Formula & Symmetry & Functional & Remark & Net moment [μB/formula unit] \\
\hline
La$_3$Mn$_5$HfO$_{14}$ & P321 & PBE+U & another spin order may be lower & 20.0 \\
AgCuHgSiSe$_4$ & I$\bar{4}$ & r2SCAN & - & 0.00 \\
ZrSnSe$_4$ & Imm2 & r2SCAN & - & 0.00 \\
DyPd2Pb & Fm-3m & r2SCAN & other calculations of this phase find no net moment & 4.80 \\
Y$_4$RhSe$_3$ & I4/mmm & r2SCAN & the magnetic order is undecided & 1.03 \\
wolframite NiWO$_4$ & - & HSEsol & other calculations of this phase find no net moment & 2.00 \\
Cs$_2$Au$_2$TiTe$_4$ & P4$_2$/mcm & r²SCAN+rVV10 & - & 0.00 \\
antiperovskite Na$_3$OI & - & r2SCAN & - & 0.00 \\
TiMnBN & Cmcm & r2SCAN & - & 0.00 \\
beta-Fe$_2$O(PO$_4$) & - & r2SCAN & - & 0.00 \\
Mn$_3$SnN & P$\bar{4}$m2 & optB88-vdW & - & 0.00 \\
La$_4$AgAl & P4/mmm & r2SCAN & - & 2.41 \\
Cu$_3$MgCo$_4$O$_{12}$ & Im$\bar{3}$ & r2SCAN & - & 1.0 \\
Na2Ti6O11 & C2/m & r2SCAN & - & 0.00 \\
A15-type V$_3$Ge & - & r²SCANh & - & 0.4 \\
MnFe3 & R-3m & LDA & another spin order may be lower & 6.99 \\
GdO$_2$ & Fm$\bar{3}$m & MVS & another spin order may be lower & 6.0 \\
Li$_2$TeO$_3$ & P$\bar{1}$ & r²SCAN+D4 & - & 0.00 \\
La$_2$HgO$_2$S$_2$ & P4$_2$/nmc & HSE06 & - & 0.00 \\
CuFeSc$_2$O$_5$ & P$\bar{6}$m2 & r²SCAN+U & the magnetic order is undecided & 1.67 \\
GaAlI$_2$Cl$_2$ & Fmm2 & r2SCAN & - & 0.00 \\
BaY$_2$NiO$_5$ & Immm & r²SCAN+U & - & 0.00 \\
KAg$_3$Cd(CN)$_6$ & C2 & r2SCAN & - & 0.00 \\
Y$_2$TeS$_2$ & Immm & r²SCAN+rVV10 & - & 0.00 \\